First-principles data

1. Ti4Co7Ni in P2/m: PET-OMat-S (machine-learned potential) (remark: doubtful: the cell and its end members may not have kept one structure) formation energy referenced to the Fd-3m phases of TiCo2 and TiNi2 1.659 meV/atom